Calculated properties

At the PBE+D3(BJ) level, Bi substituting for Mo (next to 6 Se) in Mo2Se3Te [P3m1] (1 in 8) (remark: doubtful: the moment doesn't fit the electron count, so bands are partly filled on this k-mesh) shows a total magnetic moment per cell of 0.629 Bohr magnetons and a highest spin magnetic moment among all atomic sites of 0.158 Bohr magnetons.

At the LDA level, neutral V_Sn (site 1 of 2) in orthorhombic SnSi₅ [Fmm2, orthorhombic] (36 atoms per supercell) shows a total magnetic moment per cell of 0.000 Bohr magnetons and a highest spin magnetic moment among all atomic sites of 0.000 Bohr magnetons.